1. Sc6C2S (No. 162): r2SCAN meta-GGA wavelength (dip in reflectance) 510 nm, reflectance (dip in reflectance) 27 %
2. TiAl(110)/Ni2B(101) interface: r2SCAN+rVV10 work of separation 4.22 J/m², shortest distance across 2.22 Å, contact potential -0.78 eV
3. GaAlS3 (No. 11): r2SCAN+rVV10 energy above hull 107 meV/atom, cohesive energy 4.13 eV/atom, density 3.07 g/cm³
4. largely disordered Y3Mo/a-ZrO2 interface, with 4.5 interfacial O atoms per nm²: r2SCAN with HSE06 band edges (remark: a learned potential made the glass; doubtful) hole barrier 4.427 eV
5. AuZrTe2 (No. 38): r2SCAN+rVV10 interband ε2 (3 eV) 13, interband ε2 (5 eV) 9.6
6. Sr6N3H2Br (No. 164): r2SCAN meta-GGA field gradient Vzz (H) 0.02 ×10²¹ V/m², field gradient's asymmetry (H) 0.00, quadrupole coupling size (H) 0.0014 MHz, highest NQR line (H) 0.001 MHz, field gradient Vzz (Br) 8.50 ×10²¹ V/m², field gradient's asymmetry (Br) 0.00
7. La2YNi2 (No. 65): r2SCAN meta-GGA shear modulus 14.3 GPa, Young's modulus 39.3 GPa, Poisson ratio 0.38, density 6.43 g/cm³, hydrostatic bulk modulus 53.4 GPa, universal anisotropy index 0.71
8. CsHg2Br5 (No. 11): HSE06 hybrid DFT electronic permittivity 3.76, refractive index 1.94, birefringence 0.206, reflectance below the gap 0.102, electronic polarisability 30.8 Å³ per formula unit